Simulation summary

r²SCAN predicts that BaHg₂Zn₂ (I4/mmm, tetragonal) has a unit cell volume (Z = 2) of 251.9 Å³. SCAN gives B2 cesium bromide a volume of the unit cell (2 atoms) of 79.63 Å³ and a volume per atom of 39.82 Å³. MEAM (force field) predicts that B2 CuPd has a cell volume of 25.41 Å³, a number of formula units Z of 1 and a volume per atom of 12.70 Å³. GGA-PBEsol predicts that Au3AsSe4 (P-43m) has a volume of the conventional unit cell of 168.1 Å³ and a number of formula units Z of 1. r2SCAN+D3(BJ) predicts that gold (Fm-3m, cubic) has a cell volume of 70.02 Å³ and a number of atoms in the cell of 4. r2SCAN+rVV10 predicts that LaCoGeH₂ (P-6m2, hexagonal) has a cell volume V of 66.70 Å³ and a number of formula units Z of 1. TPSS predicts that Ba2TaS2Se2 (I4/mmm) has a unit cell volume (Z = 2) of 381.9 Å³. r²SCAN predicts that Ga₇RhTi₈O₂₈ (P1, triclinic) has a unit cell volume of 541.6 Å³ and a number of formula units Z of 1. GGA-PBEsol gives CdCuZnTe₃ (Imm2, orthorhombic) a conventional cell volume of 342.2 Å³ and a number of formula units Z of 2. PBE+U predicts that Mg₃Co₃B₄O₁₂ (R3, rhombohedral) has a volume of the unit cell (hexagonal axes, 66 atoms) of 726.0 Å³ and a volume per atom of 11.00 Å³. r²SCAN gives ZrMnRu₂ (P4/mmm, tetragonal) a conventional cell volume (Z = 1) of 61.80 Å³ and a volume per atom of 15.45 Å³. MACE-MPA-0 (machine-learned potential) predicts that ordered Ba₀.₅Sr₀.₅O (P4/mmm, tetragonal) has a unit cell volume (4 atoms) of 79.33 Å³. r²SCAN predicts that Sc₃HgO (Pm-3m, cubic) has a volume of the conventional unit cell (Z = 1) of 85.00 Å³ and a volume per atom of 17.00 Å³. PET-OMAD-S (machine-learned potential) gives ordered Cd₀.₂Zn₀.₈Se (R3m, rhombohedral) a conventional cell volume (hexagonal axes, 30 atoms) of 704.0 Å³. LDA gives Cd₂SnSiAsSb₃ (P1, triclinic) a unit cell volume (8 atoms) of 236.1 Å³ and a volume per atom of 29.51 Å³. r2SCAN+U+rVV10 gives tungsten tetrachloride (Fdd2, orthorhombic) a unit cell volume of 959.2 Å³, a number of formula units Z of 8 and a volume per atom of 23.98 Å³.